Simulation summary

[r2SCAN] Ce5C6Br3 (C2/m): energy of formation = -0.98 eV per atom
[r2SCAN+rVV10] LaBi2Sb (P4/mmm, #123): interband ε2 (3 eV) = 15, interband ε2 (5 eV) = 6.1
[vdW-DF3-opt1] YGa4AlAs6 (P3m1, #156): energy of formation = -0.40 eV per atom
[r2SCAN] AgCu3Al2 (P3m1, #156), neutral vacancy on the silver sublattice, 54-atom cell: density of states within about 0.4 eV of the Fermi level = 0.286 states/eV per atom